Simulation summary

MgC2O4·2H2O in Fddd by r2SCAN+rVV10 (remark: has imaginary modes; without LO-TO splitting) -> highest-frequency Γ mode without LO–TO splitting 3508 cm-1
GaF3 in Pnma by DFT-r2SCAN -> EFG V<sub>zz</sub> (Ga) -0.31 ×10²¹ V/m², quadrupole asymmetry parameter for gallium 0.37, magnitude of C<sub>Q</sub>(Ga) 1.30 MHz, frequency of the uppermost Ga NQR line 0.664 MHz
orthorhombic La<sub>7</sub>Pt<sub>2</sub>In<sub>2</sub> in Imm2, #44 by DFT-r2SCAN -> La 5d orbital occupancy per atom 2.1, centroid of the occupied La 5d PDOS (E<sub>F</sub> = 0) -1.54 eV, La 4f orbital occupancy per atom 0.1, centroid of the occupied La 4f PDOS (E<sub>F</sub> = 0) -1.57 eV, Pt 5d orbital occupancy per atom 8.8, centroid of the occupied Pt 5d PDOS (E<sub>F</sub> = 0) -3.59 eV
rhombohedral ZnSnF<sub>6</sub> in R-3, #148 by DFT-HSE06 -> largest eigenvalue of the κ<sub>l</sub> tensor at 300 K (HSE06 + BTE) 3.77 W m⁻¹ K⁻¹
tetragonal Ba<sub>3</sub>LaAu<sub>4</sub> in P4/mmm, #123 by PET-OMat-S (machine-learned potential) -> K<sub>0</sub> 37 GPa
tetragonal Si<sub>2</sub>H<sub>2</sub>S<sub>3</sub> in P-42<sub>1</sub>c, #114 by r2SCAN+D4 -> magnitude of the lattice energy 116.6 kJ mol⁻¹
monoclinic Sr<sub>2</sub>InGa in P2<sub>1</sub>/m, #11 by DFT-r2SCAN -> g(E<sub>F</sub>) 0.14 per eV per atom
monoclinic Cs<sub>3</sub>Pb<sub>2</sub>PaTe<sub>6</sub> in C2/m, #12 by r2SCAN+rVV10 -> EFG V<sub>zz</sub> (Pb) -3.98 ×10²¹ V/m², quadrupole asymmetry parameter for lead 0.37, EFG V<sub>zz</sub> (Pa) 6.68 ×10²¹ V/m², quadrupole asymmetry parameter for protactinium 0.33